We ran r²SCAN on tetragonal GaZrSbO6 (P4_2nm) (T = 600 K) and found that its frequency below which heat is carried (50%) is 81 cm-1 and its frequency below which heat is carried (90%) is 244 cm-1.